First-principles data

PBEsol predicts that the (010) surface of Fe2Pd6Cu in Fmmm (10.9 Å film) has a vacuum work function of 4.97 eV.
a learned potential, in random cells that it relaxed and DFT didn't predicts that cadmium indium tin oxide (Cd₂In₃Sn₃O₁₂) in R3 (pair: In Sn) has a chemical ordering energy from an ML potential on its own optimized structures, without DFT reoptimization of 14 meV atom⁻¹.
r²SCAN+rVV10 predicts that rubidium indium neptunium chloride (RbInNpCl₆) in P4₂nm has a m_e* (DOS) of 15 m0, a N_C (300 K) of 1.5e+21 per cm³, a splitting between the lowest CB and the next like-spin CB of 0.00 eV, an energy of the opposite-spin conduction band minimum above the CBM of 0.55 eV, an effective mass of a hole (m*_h) of 3.3 m0 and a hole DOS mass m_dh of 2.7 m0.
PBEsol gives ordered Mg₀.₂₅Hg₀.₇₅Se₀.₂₅Te₀.₇₅ in P3m1 an isotropic shear modulus μ (Hill approximation) of 12.28 GPa, a Hill-averaged Young's modulus of 33.53 GPa, an elastic tensor component C11 of 59.24 GPa, an elastic tensor component C12 of 36.28 GPa, an elastic tensor component C13 of 28.67 GPa and an elastic tensor component C33 of 68.90 GPa.
r²SCAN+rVV10 predicts that niobium selenide (NbSe₃) in P2₁/m (at 300 K) has a median group speed of heat-carrying modes in the direction of poorest heat conduction of 1.2 km s⁻¹ and a median relaxation time τ of the heat carriers in the most thermally resistive direction of 64 ps.
r2SCAN gives magnesium titanium oxide (Mg₃TiO₅) in Cmme a magnetization M of 0.00 μB per atom.
r2SCAN predicts that yttrium silver gallium germanide (Y₃AgGa₃Ge₂) in P-62m has a CIELAB lightness of 79, a CIE a* of -1, a colour coordinate b* of -3 and a chroma C* of 3.
r2SCAN predicts that the Ni-Ir-Cu-Ga compound NiIr₄CuGa₂ in P4/mmm has an unscreened free-electron (Drude) plasma energy of 5.44 eV, a minimum unscreened ħω_p over polarizations of 5.29 eV, a lowest plasmon excitation energy of 20.56 eV, a solar absorptance of an opaque sample of 41 %, a T_lum (film thickness 10 nm) of 21 % and a width of the hyperbolic frequency range of 0.00 eV.